[DFT (r2SCAN)] monoclinic PtSr2Zn3 (Cm): V/N = 24 Å3/atom
[hybrid DFT (HSE06)] orthorhombic Ag2BaSe2SiTe2 (Fmm2), +3% uniaxial strain along [001]: computed smallest direct gap = 1.578 eV, energy difference ΔE with respect to the unstrained lattice = 1.617 meV/atom, σ (uniaxial, tension positive) = 0.571 GPa
[r2SCAN+rVV10] monoclinic C16H17N (P21): computed energy gap = 4.1 eV
[DFT (r2SCAN)] SnMoO4 (I41md): pressure coefficient dω/dp of the highest optical phonon = 5.7 cm-1/GPa, Grüneisen constant of the highest-frequency vibration = 1.77, minimum of −∂ln ωi/∂ln V over modes with ωi ≥ 50 cm-1 = -5.1, B0 = 227 GPa